First-principles data

formula	symmetry	theory	result
CaPb2	R-3m	TM	volume of the unit cell (hexagonal axes, 9 atoms) 297.8 Å³
V3In	Cmmm	PBEsol	volume of the unit cell (Z = 2) 120.2 Å³
K2Ba3Pd4O8	Pm	r2SCAN	volume of the unit cell 313.8 Å³; number of formula units Z 1
CaLu6SnO12	R3	HSE06	volume of the unit cell (hexagonal axes, Z = 3) 811.2 Å³; volume per atom 13.52 Å³
MnFe4Co2Ni	I4/mmm	rVV10	volume of the unit cell 187.1 Å³; number of formula units Z 2
NaTaO2	P6_3/mmc	HSE06	volume of the unit cell 86.56 Å³; number of formula units Z 2; volume per atom 10.82 Å³
Pr2Rh3Ge	R-3m	r2SCAN	volume of the unit cell (hexagonal axes) 337.9 Å³; number of formula units Z 3; volume per atom 18.77 Å³
NbMoN2	P-6m2	PBEsol	volume of the unit cell (4 atoms) 41.07 Å³
Na2YBiTe4	P2/m	r2SCAN	volume of the unit cell (Z = 1) 259.7 Å³; volume per atom 32.46 Å³
Cu2Ta3NbO11	Cc	r2SCAN	volume of the unit cell (68 atoms) 838.4 Å³
CsCl-type CoAl	-	r2SCAN	volume of the unit cell (2 atoms) 22.51 Å³
cotunnite-type UO2	-	r²SCAN+U	volume of the unit cell 152.8 Å³; number of formula units Z 4; volume per atom 12.73 Å³
NaAgClBr	R3m	PBE+D3	volume of the unit cell (hexagonal axes, 12 atoms) 285.4 Å³
La3Sn2	P4/mbm	r2SCAN	volume of the unit cell (Z = 2) 337.4 Å³; volume per atom 33.74 Å³
MgMn6Si6	P6/mmm	r2SCAN	volume of the unit cell 169.8 Å³; number of formula units Z 1
Pd3MnS4	P4_2/m	PBEsol	volume of the unit cell (16 atoms) 271.3 Å³